Within r²SCAN, RhMnBi₂O₈ [Cmmm] is found to have an energy above hull of 169 meV/atom, a cohesive energy of 4.15 eV/atom, a states at Fermi level of 0.21 per eV per atom, an unenhanced Sommerfeld coefficient of 6.1 mJ/(mol K²), a density of 8.04 g/cm³ and a formation energy with spin-orbit coupling of -1.072 eV/atom.
Within r²SCAN, Ag₂Pd₇Ca₃ [R-3m] is found to have an energy above hull of 9 meV/atom, a cohesive energy of 3.94 eV/atom, a states at Fermi level of 0.36 per eV per atom, an unenhanced Sommerfeld coefficient of 10.2 mJ/(mol K²) and a density of 7.95 g/cm³.
As measured, ZrSiO4 (zircon, I41/amd) has a standard entropy of 84 J/(mol K) (298 K). reidite (ZrSiO4) [I41/a] was studied in r²SCAN, where its vibrational entropy (50 K) equals 1.8 J/(mol K), its vibrational entropy (100 K) equals 12.0 J/(mol K), its vibrational entropy (200 K) equals 45.0 J/(mol K), its vibrational entropy (298 K) equals 78.6 J/(mol K), its vibrational entropy (600 K) equals 160.2 J/(mol K) and its vibrational entropy (1000 K) equals 231.0 J/(mol K).
Within r²SCAN, barium cuprate (BaCuO₂) [R-3m] is found to have an energy above hull of 182 meV/atom, a cohesive energy of 4.59 eV/atom, a states at Fermi level of 0.44 per eV per atom, an unenhanced Sommerfeld coefficient of 4.16 mJ/(mol K²) and a density of 4.40 g/cm³.
Al₂Rh₁₃ [P-1] was studied in r²SCAN, where its energy above hull equals 53 meV/atom, its cohesive energy equals 5.45 eV/atom, its states at Fermi level equals 1.00 per eV per atom, its unenhanced Sommerfeld coefficient equals 35.2 mJ/(mol K²) and its density equals 11.24 g/cm³.
Within r²SCAN, Ag₄RhY₅ [P4/mmm] is found to have an energy above hull of 8 meV/atom, a cohesive energy of 4.18 eV/atom, a states at Fermi level of 0.63 per eV per atom, an unenhanced Sommerfeld coefficient of 14.7 mJ/(mol K²) and a density of 7.07 g/cm³.
Within r2SCAN+U+rVV10, CoCs₃Cl₅ [I4/mcm] is found to have an isochoric heat capacity (50 K) of 124.2 J/(mol K), an isochoric heat capacity (100 K) of 176.4 J/(mol K), an isochoric heat capacity (200 K) of 207.0 J/(mol K), an isochoric heat capacity (298 K) of 216.0 J/(mol K), an isochoric heat capacity (600 K) of 222.3 J/(mol K) and an isochoric heat capacity (1000 K) of 224.1 J/(mol K).
Pt₂Ni₂CoRh [Cm] was studied in PBEsol+DMFT, where its electronic heat capacity coefficient γ equals 85.86 mJ/(mol K²).